Calculated properties

Formula, Symmetry, Theory, Electron mass in the lightest direction [m_e], Electron mass in the heaviest direction [m_e], Electron density of states mass [m_e], Effective density of conduction states at 300 K [per cm³], Hole mass [m_e], Hole mass in the lightest direction [m_e]
La2ZnRhO6, P21/c, HSE06, 1.3, 8.5, 1.7, 5.4e+19, 4.0, 2.8